We ran r²SCAN on LaSc4Cu5 (space group P4/mmm) and found that its elastic shear modulus is 38.8 GPa, its Young's modulus of elasticity is 101 GPa, its Poisson coefficient is 0.30, its theoretical density is 5.83 g/cm³, its B is 85.9 GPa and its elastic anisotropy (universal index) is 0.18.
We ran r²SCAN+rVV10 on Ca9Sb3N2 (space group P-3m1) and found that its electronic density of states N(EF) with SO coupling is 0.20 per eV per atom.